Simulation summary

- VMoCu₁₄ (#44): GGA-PBEsol cell volume V 379.0 Å³, number of formula units Z 2
- AcCl₂F (#194): rev-vdW-DF2 cell volume (Z = 2) 205.5 Å³, volume per atom 25.69 Å³
- SnSi₃ (#12): r²SCAN unit cell volume 374.7 Å³, number of formula units Z 4, volume per atom 23.42 Å³
- InGaN₂ (#156): r²SCAN cell volume 54.21 Å³, number of formula units Z 1, volume per atom 13.55 Å³
- α-MoSi2 (I4/mmm): r2SCAN, at 300 K with vibrations volume of the conventional unit cell 80.82 Å³, number of atoms in the cell 6
- TiPdSi (#186): HSE06 unit cell volume 90.24 Å³, number of atoms in the cell 6
- CuInSn (#216): r²SCAN unit cell volume 255.9 Å³, number of formula units Z 4, volume per atom 21.32 Å³
- Mg4GeSe5 (I4/m): HISS cell volume V (20 atoms) 416.3 Å³